DFT results

Compound & Space group & Case & Functional & Result \\
\hline
MnPd3Ga2 & P4/mmm & neutral Ga-on-Mn antisite, 24-atom cell, from the pure elements & PBEsol & formation energy -0.99 eV \\
Sn$_{2}$PtBa & #166 & - & r2SCAN & formation energy from the elements -0.80 eV/atom \\
SrSnTeO6 & P-31c & - & r2SCAN & K$_{0}$ 99 GPa \\
RuBa$_{3}$LiO$_{6}$ & #167 & - & r2SCAN shifted to the HSE06 gap & refractive index extrapolated to infinite wavelength 2.15; electronic part of the relative permittivity (ε$_{el}$) 4.61; refractive index at 589 nm 2.26; static electronic birefringence 0.043; birefringence at 589 nm 0.074; Abbe number (ν$_{d}$) 10 \\
Ca$_{2}$AsF & #59 & - & HSE06 & calculated E$_{gap}$ 1.77 eV \\
In$_{3}$ZnSr$_{6}$ & #11 & - & r2SCAN & per-atom electron population of the occupied Zn(3d) states 10; centroid of the occupied Zn 3d PDOS (E$_{F}$ = 0) -7.16 eV; per-atom electron population of the occupied In(5s) states 1.6; centroid of the occupied In 5s PDOS (E$_{F}$ = 0) -5.12 eV; per-atom electron population of the occupied In(5p) states 3.1; centroid of the occupied In 5p PDOS (E$_{F}$ = 0) -1.17 eV \\
C$_{6}$H$_{6}$N$_{2}$O$_{2}$ & #14 & - & r2SCAN+rVV10 & CBM effective mass 1.50 mₑ \\
RhScF$_{6}$ & #148 & substitutional oxygen impurity at the fluorine site (O$_\text{F}$) & HSE06 & (+1/0) defect level above the top of the valence band 0.72 eV; (+1/0) defect level below the bottom of the conduction band 3.60 eV; (0/-1) defect level above the top of the valence band 2.68 eV; (0/-1) defect level below the bottom of the conduction band 1.64 eV \\